Computed values

formula  space group  method  result
DyMg₂Cu₉ intermetallic  P6₃/mmc, #194  r²SCAN  imaginary part of the interband dielectric function at 0.5 eV 164; imaginary part of the interband dielectric function at 0.75 eV 79; imaginary part of the interband dielectric function at 1 eV 41; imaginary part of the interband dielectric function at 1.25 eV 23; imaginary part of the interband dielectric function at 1.5 eV 12; imaginary part of the interband dielectric function at 2 eV 8.1
Cu₂PdAl intermetallic  F-43m, #216  r²SCAN  imaginary part of the interband dielectric function at 0.5 eV 7.5; imaginary part of the interband dielectric function at 0.75 eV 2.4; imaginary part of the interband dielectric function at 1 eV 1.3; imaginary part of the interband dielectric function at 1.25 eV 0.80; imaginary part of the interband dielectric function at 1.5 eV 0.53; imaginary part of the interband dielectric function at 2 eV 2.0
lanthanum cobalt boride (LaCo₂B₂)  I4/mmm, #139  r²SCAN  imaginary part of the interband dielectric function at 3 eV 10; imaginary part of the interband dielectric function at 5 eV 6.6
lanthanum ruthenium germanide (LaRu₄Ge₆)  I-42m, #121  r²SCAN  imaginary part of the interband dielectric function at 3 eV 22; imaginary part of the interband dielectric function at 5 eV 13
Ba2RhCuN  P4/mmm  r2SCAN+rVV10  imaginary part of the interband dielectric function at 0.5 eV 2.5; imaginary part of the interband dielectric function at 0.75 eV 7.4; imaginary part of the interband dielectric function at 1 eV 9.5; imaginary part of the interband dielectric function at 1.25 eV 18; imaginary part of the interband dielectric function at 1.5 eV 13; imaginary part of the interband dielectric function at 2 eV 13
Ca6In2ON  Fm-3m  r²SCAN  imaginary part of the interband dielectric function at 3 eV 7.1; imaginary part of the interband dielectric function at 5 eV 4.0
La₂Ni₄In₃ intermetallic  Cmce, #64  r²SCAN  imaginary part of the interband dielectric function at 0.5 eV 79; imaginary part of the interband dielectric function at 0.75 eV 45; imaginary part of the interband dielectric function at 1 eV 30; imaginary part of the interband dielectric function at 1.25 eV 24; imaginary part of the interband dielectric function at 1.5 eV 20; imaginary part of the interband dielectric function at 2 eV 17
Mn₂Fe₂IrPtAl₂  P-4m2, #115  r²SCAN  imaginary part of the interband dielectric function at 0.5 eV 45; imaginary part of the interband dielectric function at 0.75 eV 40; imaginary part of the interband dielectric function at 1 eV 27; imaginary part of the interband dielectric function at 1.25 eV 26; imaginary part of the interband dielectric function at 1.5 eV 30; imaginary part of the interband dielectric function at 2 eV 25
thulium rhodium boride (TmRh₄B₄)  P4₂/nmc, #137  r²SCAN  imaginary part of the interband dielectric function at 3 eV 16; imaginary part of the interband dielectric function at 5 eV 8.3
vanadium chromium iridium silicide (VCrIrSi)  F-43m, #216  r²SCAN  imaginary part of the interband dielectric function at 3 eV 18; imaginary part of the interband dielectric function at 5 eV 11
CuInSn₄ intermetallic  C2/c, #15  r²SCAN  imaginary part of the interband dielectric function at 0.5 eV 199; imaginary part of the interband dielectric function at 0.75 eV 129; imaginary part of the interband dielectric function at 1 eV 82; imaginary part of the interband dielectric function at 1.25 eV 58; imaginary part of the interband dielectric function at 1.5 eV 44; imaginary part of the interband dielectric function at 2 eV 25
Pd2NiAl  I4/mmm  r²SCAN  imaginary part of the interband dielectric function at 3 eV 11; imaginary part of the interband dielectric function at 5 eV 5.5
rocksalt gadolinium monoantimonide  -  r2SCAN+rVV10  imaginary part of the interband dielectric function at 3 eV 10; imaginary part of the interband dielectric function at 5 eV 10
Y₄Pd₂Ga₅ intermetallic  P2/m, #10  r²SCAN  imaginary part of the interband dielectric function at 0.5 eV 87; imaginary part of the interband dielectric function at 0.75 eV 53; imaginary part of the interband dielectric function at 1 eV 38; imaginary part of the interband dielectric function at 1.25 eV 30; imaginary part of the interband dielectric function at 1.5 eV 25; imaginary part of the interband dielectric function at 2 eV 15
Hf₂RhIr intermetallic  Cmcm, #63  r²SCAN  imaginary part of the interband dielectric function at 0.5 eV 42; imaginary part of the interband dielectric function at 0.75 eV 33; imaginary part of the interband dielectric function at 1 eV 28; imaginary part of the interband dielectric function at 1.25 eV 27; imaginary part of the interband dielectric function at 1.5 eV 25; imaginary part of the interband dielectric function at 2 eV 20
Sc6MgBi2  P-62m  r²SCAN  imaginary part of the interband dielectric function at 0.5 eV 54; imaginary part of the interband dielectric function at 0.75 eV 26; imaginary part of the interband dielectric function at 1 eV 17; imaginary part of the interband dielectric function at 1.25 eV 19; imaginary part of the interband dielectric function at 1.5 eV 22; imaginary part of the interband dielectric function at 2 eV 11